Calculated properties

Calculations on Zr$_2$InN in #166 with MACE-MPA-0 (machine-learned potential) yield an enthalpy of formation of -1.09 eV/atom.
With HSE06, we obtain for Li$_2$EuYF$_8$ in #82 a calculated min. direct gap of 5.43 eV.
Calculations on MoS2 on WS2 with r²SCAN+rVV10 yield an E$_b$ of 17.86 meV Å⁻², a d$_{int}$ of 3.397 Å and an interface dipole potential step of 0.022 eV.
Calculations on BaAu$_5$ in #191 with r²SCAN yield a net magnetic moment μ of 0.00 μ_B/atom.
Calculations on N incorporated on the O sublattice in Li$_4$WO$_5$ in #2 (Wyckoff position 2i (0.17, 0.81, 0.57)) with r²SCAN with HSE06 band edges yield a ZPL position for electron capture by a center of charge 0 of 3.37 eV, a relaxation energy E$_{rel}$ (electron capture, initial charge 0) of 1.46 eV, an average phonon energy ⟨ħω⟩ for electron trapping at a defect of charge 0 of 69 meV, a Huang–Rhys factor S (lower bound, electron capture, q = 0) of 21.3 and an emission peak energy for radiative electron capture in charge state 0 of 1.91 eV.
Calculations on HfZrI$_4$Cl$_2$ in #6 (2:2 superlattice) with rev-vdW-DF2 yield an enthalpy of formation of -1.45 eV/atom.
With r²SCAN, we obtain for LaMn$_2$Si$_2$B in #123 a bulk modulus B$_0$ of 110 GPa.
With r²SCAN shifted to the HSE06 gap, we obtain for Ag$_2$HgGeS$_4$ in #121 a calculated absorption onset energy minus bandgap of 0.03 eV, an absorption threshold for vertical transitions at α = 10 μm⁻¹ of 2.55 eV, a direct contribution to the absorption coefficient at 589 nm of 6.4 per μm and a maximum theoretical PV efficiency for a 0.5-micrometer-thick absorber (direct absorption only) of 31.5 %.
With r²SCAN+rVV10, we obtain for CdZnTe$_2$ (100) [zincblende (110)] deposited on Cu$_2$MgSiS$_4$ (010) a work of separation W$_{sep}$ of 0.486 J m⁻², a minimum atom–atom distance between film and substrate of 2.64 Å and an interfacial dipole energy of 0.0298 eV.
With PBEsol, we obtain for ScSbSe$_3$ in #11 (remark: doubtful) a mean clamped-ion dielectric constant of 13.31, an average lattice thermal conductivity at 300 K of 1.885 W/mK, an isotropic average of the lattice thermal conductivity tensor at 300 K in the absence of isotopic disorder of 1.893 W/mK and a direction-averaged n(0) of 3.649.
Calculations on ZrRhPdAu in #47 with r²SCAN yield an ε″ (interband, 3 eV) of 24 and an ε″ (interband, 5 eV) of 8.8.
Calculations on K$_2$CaCeTe$_4$ in #10 with r²SCAN+rVV10 yield a convex hull distance ΔE$_{hull}$ of 34 meV per atom, a cohesive energy of 3.84 eV/atom, a crystallographic density D$_x$ of 4.41 g/cm^3 and a DFT+SOC formation energy of -1.536 eV/atom.
With r²SCAN, we obtain for Pr2InGe2 in P4/mbm a Pr 5d partial density of states at the Fermi level per eV per Pr atom of 0.53, an In 5s partial density of states at the Fermi level per eV per In atom of 0.22, an In 5p partial density of states at the Fermi level per eV per In atom of 0.21, a Ge 4s partial density of states at the Fermi level per eV per Ge atom of 0.050 and a Ge 4p partial density of states at the Fermi level per eV per Ge atom of 0.20.
With SCAN, we obtain for LiRhS$_2$ in #164 a calculated band gap of 1.23 eV.
Calculations on the (10-10) face of Hf$_2$V$_3$Fe in #194 (8.9 Å thick layer) with HSEsol yield a calculated band gap of 0.00 eV.
Calculations on Li$_3$LaCe$_2$S$_6$ in #12 with r²SCAN shifted to the HSE06 gap yield a calculated absorption onset energy minus bandgap of 0.07 eV, an absorption threshold for vertical transitions at α = 10 μm⁻¹ of 5.11 eV, a direct contribution to the absorption coefficient at 589 nm of 0.00 per μm and a maximum theoretical PV efficiency for a 0.5-micrometer-thick absorber (direct absorption only) of 7.2 %.
With MACE-MPA-0+D3(BJ) (machine-learned potential), we obtain for YSbOS$_2$ in #129 a wavenumber of the lowest-lying optical phonon at the Brillouin zone centre (negative if imaginary) of 37.63 cm^-1.
Calculations on A15 Ti$_3$Ir with r²SCAN yield a mean Ti Bader volume of 11.5 Å3 and a mean Ir Bader volume of 28.0 Å3.
Calculations on ScFe$_2$P$_2$ in #139 with r²SCAN (remark: metallic, and in good metals electrons carry most of the heat) yield a Pugh's ratio B/G of 1.51, a P-wave velocity V$_P$ of 7.92 km s⁻¹, a transverse sound velocity of 4.69 km s⁻¹, a v$_m$ of 5.20 km s⁻¹, a Debye temperature of 665 K and a lower limit of lattice thermal conductivity of 1.8 W/mK.
With r²SCAN, we obtain for ZrCuZn in #187 a Zr 4d orbital occupancy per atom of 3.5, a Zr 4d-band center vs. E$_F$ (occupied states) of -2.06 eV, a Cu 3d orbital occupancy per atom of 9.7, a Cu 3d-band center vs. E$_F$ (occupied states) of -3.30 eV, a Zn 3d orbital occupancy per atom of 9.9 and a Zn 3d-band center vs. E$_F$ (occupied states) of -7.45 eV.
With r²SCAN, we obtain for MoSn15Ge8Si7As in P1 a net magnetic moment μ of 0.00 μ_B/atom.
Calculations on YBiHgO$_4$ in #12 with r²SCAN yield an electron DOS mass m$_{de}$ of 2.3 m₀, a N$_C$ (300 K) of 8.9e+19 cm^-3, an energy difference between the first and second conduction bands of 0.14 eV, a hole effective mass of 1.6 m₀, a hole density-of-states effective mass of 2.8 m₀ and a VB effective density of states at 300 K of 1.2e+20 cm^-3.
With r²SCAN+rVV10, we obtain for La in dilute solid solution in monoclinic molybdenum ditelluride (remark: it replaces Mo) a dissolution energy at saturation of 2.86 eV and a relaxation volume ΔV$_{rel}$ of 17.2 Å³ per solute atom.
Calculations on the (001) face of Sm$_2$CoGa$_8$ in #123 (nonmagnetic calculation) with r²SCAN yield a surface energy γ of 0.73 J m⁻².
With r²SCAN, we obtain for YScAuZn in #216 a volume-normalized absorption cross section of a small nanosphere in water (400–700 nm) of 21 μm²/μm³ and a volume-normalized absorption cross section of a small nanosphere in water (700–1350 nm) of 9.5 μm²/μm³.
With r²SCAN+U, we obtain for nickel sesquioxide (Ni$_2$O$_3$) in #70 a stabilization energy of the best altermagnetic state over the best non-altermagnetic state of -119.1 meV per magnetic atom.
Calculations on ZrV2O6 in Cm with HSEsol yield an atomic volume of 11.0 Å3/atom.
Calculations on Zr$_2$Ta$_3$Al in #65 with PBEsol (remark: doubtful: the cell and its end members may not have kept one structure) yield a ΔH$_{mix}$ relative to Ta$_5$Al (Cmmm) and Zr$_5$Al (Cmmm) of 106.5 meV per atom.
With HSE06, we obtain for iron oxyfluoride (FeOF) in #88 a calculated min. direct gap of 3.74 eV.
With r²SCAN, we obtain for LiCu2Si in Fm-3m a Cu 3d partial density of states at the Fermi level per eV per Cu atom of 0.10 and a Si 3p partial density of states at the Fermi level per eV per Si atom of 0.45.
Calculations on O on As's site in FeSi4As4 in P1 (site 1a at 0.76 0.66 0.57) with r²SCAN with HSE06 band edges yield a (+1/0) level relative to the valence band maximum of 1.30 eV, a (+1/0) level's depth below the conduction band minimum of 0.45 eV, a (0/-1) level relative to the valence band maximum of 1.34 eV and a (0/-1) level's depth below the conduction band minimum of 0.40 eV.
With r²SCAN+rVV10, we obtain for Pd2AuTe4 in C2/m a ħω_p (intraband, unscreened) of 4.52 eV, a lowest bare plasma energy over all polarisations of 4.10 eV, a lowest bulk plasmon energy of 16.64 eV, a −ε′/ε″ (633 nm) of 0.86, a solar absorptivity of the opaque material of 31 % and a luminous transmittance T$_{lum}$ for a 10 nm thin film of 30 %.